HSEsol+SOC run on Mo3Ta5 in P4/mmm finished: volume of the unit cell = 132.6 Å³, number of atoms in the cell = 8
HSE run on Lu2PbF8 in P-1 finished: volume of the unit cell = 292.4 Å³, number of formula units Z = 2
PBE+D3 run on BiPdEr in F-43m finished: unit-cell volume = 287.9 Å³, number of formula units Z = 4, volume per atom = 23.99 Å³
SevenNet-0 (machine-learned potential) run on RuMo3CN in Imm2 finished: unit-cell volume (12 atoms) = 146.8 Å³, volume per atom = 12.23 Å³
GGA-PBE run on Pb3Sr in Pm-3m finished: unit cell volume = 132.8 Å³, number of formula units Z = 1, volume per atom = 33.20 Å³
r²SCAN run on Ta2MgB6 in P6/mmm finished: unit-cell volume = 81.78 Å³, number of atoms in the cell = 9
GGA-PBEsol run on NbTaO5 in I4mm finished: unit cell volume = 263.4 Å³, number of formula units Z = 2, volume per atom = 18.81 Å³
PET-OMAD-S (machine-learned potential) run on hcp tantalum in P63/mmc finished: volume of the unit cell = 36.34 Å³, number of atoms in the cell = 2
PET-OMAD-S (machine-learned potential) run on In5AlAs6 in P3m1 finished: unit-cell volume = 328.0 Å³, number of atoms in the cell = 12
GGA-PBEsol run on YInSi2O7 in C2 finished: volume of the unit cell (22 atoms) = 274.3 Å³
r²SCAN run on klebelsbergite (Sb4O10SH2) finished: unit-cell volume = 986.0 Å³, number of formula units Z = 4
r²SCAN run on strontium zinc oxide in Pnma finished: unit cell volume = 220.0 Å³, number of atoms in the cell = 16
BEEF-vdW run on SmRh2 in Fd-3m finished: conventional cell volume (Z = 8) = 447.8 Å³
GGA-PBEsol run on wolframite-type gallium niobate finished: conventional cell volume (12 atoms) = 127.2 Å³
r2SCAN+rVV10 run on TaLiFr2S4 in Fddd finished: volume of the conventional unit cell = 2067 Å³, number of atoms in the cell = 64
MACE-MPA-0 (machine-learned potential) run on ZrGa2-type Al2Ti finished: cell volume = 189.1 Å³, number of formula units Z = 4
r2SCAN+U run on PdCuO2 in Pmmm finished: volume of the conventional unit cell (4 atoms) = 46.80 Å³
r2SCAN+rVV10 run on NbAu3Te3Se in R3m finished: cell volume V (hexagonal axes) = 632.4 Å³, number of atoms in the cell = 24
rigid-ion Morse (force field) run on NiZnO2 in P-4m2 (remark: not the ground state; doubtful: it relaxed to a cell whose proportions differ from the given one's by over 8%) finished: cell volume (4 atoms) = 47.07 Å³
r2SCAN+rVV10 run on cubic barium metaplumbate finished: unit cell volume (5 atoms) = 78.15 Å³
GGA-PBEsol run on YNaPoTe in R-3m finished: unit-cell volume (hexagonal axes) = 762.2 Å³, number of atoms in the cell = 24
MACE-MPA-0 (machine-learned potential) run on ZnCoHf2Ge2 in P3m1 finished: cell volume V = 97.37 Å³, number of formula units Z = 1, volume per atom = 16.23 Å³
GGA-PBEsol run on InMg2SrGe in I4mm finished: conventional cell volume (10 atoms) = 250.0 Å³
EAM (force field) run on Cu6Pt in R-3 finished: volume of the unit cell (hexagonal axes) = 244.8 Å³, number of formula units Z = 3, volume per atom = 11.66 Å³